Computed values

GFN1-xTB (tight binding) run on lead(II) selenide (PbSe) (space group P63/mmc) finished: conventional cell volume = 104.8 Å³, number of formula units Z = 2
PET-OMAD-S (machine-learned potential) run on NiAs-type MgS (space group P63/mmc) finished: unit cell volume = 70.00 Å³, number of formula units Z = 2
r2SCAN run on InGaAs2 (space group P3m1) finished: cell volume = 102.4 Å³, number of formula units Z = 1, volume per atom = 25.59 Å³
PBE run on IrIn2 (space group Fm-3m) finished: cell volume V (12 atoms) = 264.2 Å³
vdW-DF-C09 run on antifluorite lithium selenide (space group Fm-3m) finished: volume of the unit cell (12 atoms) = 216.4 Å³
GAM run on Cs2NaAlF6 (space group Fm-3m) finished: cell volume V (Z = 4) = 675.5 Å³
r2SCAN run on SrMg2H6 (space group P4/mmm) finished: volume of the unit cell (Z = 1) = 114.2 Å³
MACE-MPA-0 (machine-learned potential) run on IrCu (space group P4/mmm) finished: unit cell volume = 26.61 Å³, number of formula units Z = 1
mBEEF run on YNiHgSi2 (space group I-4m2) finished: unit-cell volume (10 atoms) = 170.7 Å³
r²SCAN+rVV10 run on In4SbAsP2 (space group Pc) finished: cell volume = 451.0 Å³, number of formula units Z = 2
PBE run on Pb4SnSeTe4 (space group Imm2) finished: volume of the conventional unit cell = 678.9 Å³, number of atoms in the cell = 20
r2SCAN run on indium(III) nitride (InN) finished: unit cell volume (Z = 2) = 62.56 Å³
r2SCAN run on Ca2Ag3F8 (space group C2/m) finished: cell volume V (Z = 2) = 358.8 Å³, volume per atom = 13.80 Å³
r²SCAN+rVV10 run on LaBiSbO6 (space group P-31c) finished: cell volume = 272.5 Å³, number of formula units Z = 2
r2SCAN run on Pt5Cu2Sn (space group Pbam) finished: cell volume = 239.8 Å³, number of formula units Z = 2
PBEsol run on BaLaCuS3 (space group Cmcm) finished: unit cell volume = 578.9 Å³, number of formula units Z = 4
r2SCAN run on Ba3PbV2O8 (space group Amm2) finished: unit cell volume = 415.3 Å³, number of formula units Z = 2
PET-OMat-S (machine-learned potential) run on Pb4SnTe5 (space group R-3m) finished: volume of the unit cell (hexagonal axes, 30 atoms) = 1050 Å³
PBEsol run on Fe8Ni (space group I4/mmm) finished: volume of the unit cell (Z = 2) = 198.5 Å³, volume per atom = 11.03 Å³
r²SCAN+rVV10 run on RbCuZrSe3 (space group Cmcm) finished: cell volume V (Z = 4) = 597.1 Å³
HSE06 run on Sc2ZrN2 (space group Immm) finished: cell volume V (10 atoms) = 140.5 Å³, volume per atom = 14.05 Å³
r2SCAN run on Pb6Cd4Se4TeS5 (space group Pm) finished: volume of the unit cell = 518.8 Å³, number of formula units Z = 1, volume per atom = 25.94 Å³
PBE run on vacancy-ordered double perovskite Rb2ZrCl6 (space group Fm-3m) finished: unit cell volume = 1146 Å³, number of atoms in the cell = 36
PBE+D3(BJ) run on WSSe (space group P3m1) finished: unit-cell volume (Z = 4) = 223.1 Å³, volume per atom = 18.59 Å³
rSCAN run on Ba4CuAuAs2 (space group P4/mmm) finished: unit-cell volume (Z = 1) = 251.2 Å³
PBEsol run on Zn3CuO4 (space group Pm-3m) finished: volume of the conventional unit cell (8 atoms) = 76.83 Å³
HSE06 run on AuAlS2 (space group I4/mcm) finished: unit-cell volume = 313.9 Å³, number of formula units Z = 4
PBEsol run on Zr2PbC MAX phase finished: unit cell volume (8 atoms) = 145.4 Å³, volume per atom = 18.17 Å³
r2SCAN run on WMoP2Sb2 (space group Cm) finished: unit-cell volume = 218.6 Å³, number of atoms in the cell = 12
PBEsol run on ScBiSe (space group I4/mmm) finished: unit cell volume (12 atoms) = 291.1 Å³
PBE run on Sr2YBiO6 (space group Fm-3m) finished: volume of the conventional unit cell (40 atoms) = 628.8 Å³
PBEsol run on CoNiSi2 (space group Pmn21) finished: unit cell volume (8 atoms) = 92.70 Å³